compound & space group & functional & result \\
\hline
AsLiPb & R$\bar{3}$m & r²SCAN+rVV10 & volume of the unit cell (hexagonal axes, 18 atoms) 434.3 Å³ \\
CaGeP$_{2}$ & Pna2$_{1}$ & r²SCAN+rVV10 & volume of the unit cell 362.6 Å³; number of atoms in the cell 16; volume per atom 22.66 Å³ \\
LaTiPt2Al & I-4m2 & r2SCAN & volume of the unit cell 200.8 Å³; number of formula units Z 2; volume per atom 20.08 Å³ \\
bismuth orthotantalate (BiTaO$_{4}$) & Cmmm & PBE & volume of the unit cell (Z = 2) 174.3 Å³ \\
Al$_{2}$RhRu & P4/mmm & MACE-MPA-0 (machine-learned potential) & volume of the unit cell (4 atoms) 54.13 Å³ \\
barium manganese trioxide (BaMnO$_{3}$) & P4mm & r²SCAN+U & volume of the unit cell (Z = 1) 62.60 Å³ \\
AgF$_{12}$Nb$_{2}$ & P$\bar{1}$ & r²SCAN+D3(BJ) & volume of the unit cell 214.7 Å³; number of atoms in the cell 15 \\
As$_{2}$BaNi$_{2}$O$_{8}$ & R$\bar{3}$ & r²SCAN+U+rVV10 & volume of the unit cell (hexagonal axes, 39 atoms) 492.2 Å³ \\